Simulation summary

## NiMg₃O₄ (space group #65)
r2SCAN+U results
volume of the conventional unit cell (Z = 2): 147.8 Å³